DFT results

* monoclinic RbBaScSi3O9 in P21/c, monoclinic, point defect P_Si, site multiplicity 4, Wyckoff letter e, coordinates 0.37 0.74 0.06: HSE06 transition level above valence band (+1/-1) 5.30 eV, transition level below conduction band (+1/-1) 1.20 eV
* CuGa4Al in I4/mcm: r²SCAN electrons per atom (filled shells, Al 3p) 2.1, band centre from the Fermi level (filled shells, Al 3p) -4.84 eV
* tetragonal Ti3Co2Ni in P4/mmm, tetragonal: r²SCAN colour CIELAB (L*) 73, colour CIELAB (a*) 0.00, colour CIELAB (b*) -7, colour CIELAB (C*) 7
* orthorhombic Ba3ThSe5S2 in Imm2, orthorhombic, point defect N_S, optimal growth conditions for forming the defect: r²SCAN+rVV10 with HSE06 band edges formation energy with Fermi level at valence band top (charge +1) 3.06 eV, formation energy with Fermi level at valence band top (charge 0) 3.20 eV, formation energy with Fermi level at valence band top (charge -1) 4.30 eV